Computed values

C6H4AgNO2 [P2_1/c] / r2SCAN+rVV10 / electron density of states mass: 3.9 m_e / effective density of conduction states at 300 K: 1.9e+20 per cm³ / distance to the next conduction band: 0.00 eV / hole mass: 25 m_e / hole density of states mass: 11 m_e / effective density of valence states at 300 K: 8.9e+20 per cm³
S1 Se2 Sn2 [Cmc2_1], Mössbauer signal from 119Sn nuclei / r2SCAN+rVV10 / mean isomer shift against CaSnO3 or SnO2: 3.00 mm/s